Calculated properties

r2SCAN meta-GGA gives monoclinic potassium chromium rhodium sulfide K2CrRh2S6 [C2/m] a magnetic moment on the chromium atom of 2.73 Bohr magnetons and a magnetic moment on the rhodium atom of -0.15 Bohr magnetons.
r²SCAN+U gives tetragonal calcium magnesium manganese oxide CaMg30MnO32 [P4/mmm] a magnetic moment on the manganese atom of 4.20 Bohr magnetons.
r²SCAN+rVV10 gives monoclinic manganese niobium telluride MnNbTe4 [P2/m] a magnetic moment on the manganese atom of 3.82 Bohr magnetons and a magnetic moment on the niobium atom of 0.68 Bohr magnetons.
r2SCAN meta-GGA predicts that BaScV2O8 [P-3m1] has a magnetic moment on the vanadium atom of -0.06 Bohr magnetons.